Simulation summary

At the rVV10 level, Ti₃GaO₆ (R3, rhombohedral) (remark: another spin order may be lower) shows a magnetic moment of 2.78 μB/formula unit.
According to LDA (VWN), Co₂Cu₂InAl (P-6m2, hexagonal) (remark: another spin order may be lower) has a magnetic moment of 1.69 μB/formula unit.